First-principles data

r2SCAN meta-GGA gives Mg1 Pd7 Te2 (space group I4/mmm, no. 139) an average Bader volume of Mg of 5.4 Å^3, an average Bader volume of Pd of 18.6 Å^3 and an average Bader volume of Te of 21.5 Å^3.